{"formula": "Ru₆AlSi", "sg": "P4/mmm", "xc": "DFT-r2SCAN", "conventional cell volume (Z = 1) [Å³]": 107.9}
{"formula": "La₂CuGaAl₆", "sg": "P4mm", "xc": "DFT-HSE06", "conventional cell volume (10 atoms) [Å³]": 201.8, "volume per atom [Å³]": 20.18}
{"formula": "Ba2BiHgO6", "sg": "Fm-3m", "xc": "DFT-r2SCAN", "conventional cell volume (Z = 4) [Å³]": 629.6, "volume per atom [Å³]": 15.74}
{"formula": "CsZnP", "sg": "P63/mmc", "xc": "r²SCAN+rVV10", "conventional cell volume [Å³]": 166.4, "number of atoms in the cell": 6}
{"formula": "V₄AlSn", "sg": "Cmmm", "xc": "DFT-r2SCAN", "conventional cell volume [Å³]": 183.7, "number of formula units Z": 2}
{"formula": "Ga₄SnSe₇", "sg": "Pc", "xc": "AM05", "conventional cell volume (24 atoms) [Å³]": 648.2}
{"formula": "Ti₃Ru", "sg": "Immm", "xc": "DFT-PBEsol", "conventional cell volume [Å³]": 121.8, "number of atoms in the cell": 8, "volume per atom [Å³]": 15.23}
{"formula": "KMnMoO₄F", "sg": "Pna2₁", "xc": "DFT-r2SCAN", "conventional cell volume (Z = 8) [Å³]": 1107}
{"formula": "Hf₂TiNbN₄", "sg": "I4̄m2", "xc": "DFT-PBEsol", "conventional cell volume [Å³]": 171.5, "number of formula units Z": 2, "volume per atom [Å³]": 10.72}
{"formula": "defect chalcopyrite cadmium gallium telluride", "xc": "PET-OMAD-S (machine-learned potential)", "conventional cell volume (Z = 2) [Å³]": 438.3}
{"formula": "Pd₇Cu₂", "sg": "C2/m", "xc": "MACE-MPA-0 (machine-learned potential)", "conventional cell volume [Å³]": 266.2, "number of atoms in the cell": 18}
{"formula": "Be2PN3", "sg": "Cmc21", "xc": "DFT-r2SCAN", "conventional cell volume (24 atoms) [Å³]": 187.4}
{"formula": "NaBiPd₂F₈", "sg": "I422", "xc": "r²SCAN+rVV10", "conventional cell volume [Å³]": 324.0, "number of formula units Z": 2}
{"formula": "Cu (copper)", "xc": "WC", "conventional cell volume (4 atoms) [Å³]": 46.01}
{"formula": "K3MoCl6", "sg": "P21/c", "xc": "DFT-PBE", "conventional cell volume (20 atoms) [Å³]": 601.2}
{"formula": "alpha-thorium disilicide", "xc": "MACE-MPA-0 (machine-learned potential)", "conventional cell volume (12 atoms) [Å³]": 243.7, "volume per atom [Å³]": 20.30}
{"formula": "Pt₃AuO₆", "sg": "Cmmm", "xc": "DFT-r2SCAN", "conventional cell volume (20 atoms) [Å³]": 236.2}
{"formula": "KC₂N₂I", "sg": "C2/m", "xc": "mBEEF", "conventional cell volume (Z = 2) [Å³]": 310.3, "volume per atom [Å³]": 25.86}
{"formula": "LaYOs4B4", "sg": "F222", "xc": "DFT-r2SCAN", "conventional cell volume (Z = 4) [Å³]": 599.6}
{"formula": "Ti₃Ni₅P₄", "sg": "Pm", "xc": "DFT-r2SCAN", "conventional cell volume [Å³]": 144.0, "number of atoms in the cell": 12}
{"formula": "InRuO₄", "sg": "P2/c", "xc": "DFT-r2SCAN", "conventional cell volume [Å³]": 139.7, "number of formula units Z": 2}
{"formula": "SrLa₃Zn₂", "sg": "P4/mmm", "xc": "DFT-PBEsol", "conventional cell volume (6 atoms) [Å³]": 185.1}
{"formula": "Y₃PbC", "sg": "Pm3̄m", "xc": "N12", "conventional cell volume [Å³]": 114.4, "number of formula units Z": 1}
{"formula": "Pt₇Rh", "sg": "P4/mmm", "xc": "DFT-PBEsol", "conventional cell volume [Å³]": 120.1, "number of atoms in the cell": 8}